GGA-PBEsol gives rock-salt LaSb [Fm-3m] (-2% biaxial strain in the (001) plane) (remark: doubtful) a density of states within about 0.2 eV of the Fermi energy of 0.167 states/eV per atom. optB88-vdW gives AsAlNP [Pmm2] (on the lattice of GaAlNP) a density of states within about 0.2 eV of the Fermi energy of 0.254 states/eV per atom and an average electron speed at the Fermi level of 5.959 10⁵ m/s. GGA-PBE gives hexagonal close-packed rhenium a density of states within about 0.2 eV of the Fermi energy of 0.782 states/eV per atom and an average electron speed at the Fermi level of 5.160 10⁵ m/s. r²SCAN gives tetragonal WSiC₂ [P4̄m2] (fixed TiSiC₂ cell) a density of states within about 0.2 eV of the Fermi energy of 0.432 states/eV per atom. GGA-PBE gives trigonal V₃MoAl₂N₂ [P3m1] a density of states within about 0.2 eV of the Fermi energy of 0.710 states/eV per atom. WC predicts that hexagonal TiMoCo₆ [P6̄m2] has a density of states within about 0.2 eV of the Fermi energy of 0.914 states/eV per atom. GGA-PBEsol gives trigonal IrRhAg₂ [P3m1] a density of states within about 0.2 eV of the Fermi energy of 0.894 states/eV per atom, an average electron speed at the Fermi level of 3.930 10⁵ m/s, a Hill shear modulus of 72.71 GPa, a VRH Young's modulus of 194.2 GPa, an elastic tensor component C11 of 354.9 GPa and an elastic tensor component C12 of 154.2 GPa. GGA-PBE gives tetragonal Hf₂Ge [I4/mcm] (ε_biax = +2.4% in the (001) plane) (remark: doubtful: the k-mesh, or the interpolation on it, may be too coarse) a density of states within about 0.2 eV of the Fermi energy of 0.305 states/eV per atom.